First-principles data

PBEsol+DMFT at 600 K with a fixed double counting, paramagnetic predicts that Co7Si [Fm-3m, cubic] has an Eg (DMFT, paramagnetic) of 0.0 eV, a ratio of the DMFT effective mass to the band mass of 1.88, a DMFT-calculated electronic heat capacity coefficient per f.u. of 69.5 mJ/(mol K²), a largest instantaneous local magnetic moment along one axis from DMFT of 1.62 μ_B and a largest PM-state long-lived site magnetic moment along one axis calculated with DMFT of 0.72 μ_B.
DFT-r2SCAN predicts that BaSrZn2O2Se2 [P3m1, trigonal] (temperature: 300 K) has an a-axis lattice thermal conductivity of a single 100 nm grain of 3.2 W/mK, a lattice thermal conductivity along the b axis within a single 100 nm grain of 3.2 W/mK and a phonon thermal conductivity in the c direction inside one 100 nm grain of 1.4 W/mK.
DFT-r2SCAN gives Ca3Al2P4 [C2/c, monoclinic] (temperature: 600 K) an a-axis lattice thermal conductivity of a single 100 nm grain of 1.2 W/mK, a lattice thermal conductivity along the b axis within a single 100 nm grain of 1.3 W/mK and a phonon thermal conductivity in the c direction inside one 100 nm grain of 1.1 W/mK.
DFT-r2SCAN predicts that Zn3Al2Se6 [R3, rhombohedral] has a single-crystal elastic constant C15 of -0.2 GPa.
r²SCAN+rVV10 predicts that Tl2UO2S2 [C2/m, monoclinic] has a magnitude of e²qQ/h at the O site of 0.426 MHz, a max. NQR freq. (O) of 0.123 MHz, a principal EFG component Vzz at the S site of -3.23 ×10²¹ V/m², an electric field gradient asymmetry η at the sulfur nucleus of 0.46, a magnitude of e²qQ/h at the S site of 5.42 MHz and a max. NQR freq. (S) of 2.80 MHz.
DFT-r2SCAN gives tetragonal zirconium trialuminide a bulk modulus B0 of 110 GPa.
DFT-r2SCAN predicts that La2MnPd3P4 [P-4m2] (remark: not the ground state) has a lowest zone-centre optic mode frequency (negative when imaginary) of 59.29 cm-1.
DFT-r2SCAN gives CaMg3Au2 [Pmc21] a perceptual lightness L* of 87, an a* (CIELAB colour) of 0.00, a colour coordinate b* of 0.00 and a chroma C* of 0.00.
DFT-HSE06 gives MnOsAl [P4/nmm, tetragonal] (ε = +2% along [100], all other strain components zero) a lowest zone-centre optic mode frequency (negative when imaginary) of 122.5 cm-1.
DFT-PBEsol gives Cs6CdTl6Ge6 [R-3] a ΔHf of -0.12 eV/atom.
DFT-r2SCAN gives Pr5Ni6In11 [Cmmm, orthorhombic] a dNN(Ni–Ni) of 2.43 Å, a nearest-neighbour bond length d(Ni–In) of 2.58 Å and a nearest-neighbour bond length d(Pr–Ni) of 2.88 Å.
r²SCAN+rVV10 predicts that Na3HoI6 [C2, monoclinic] has an n-type DOS effective mass of 2.6 m₀, a 300 K effective density of conduction-band states NC of 1.1e+20 cm⁻³, an energy of the next conduction band above the lowest one of 0.08 eV, a valence-band hole effective mass of 1.7 m₀, a mh* (DOS) of 2.7 m₀ and a valence band effective density of states Nv at 300 K of 1.1e+20 cm⁻³.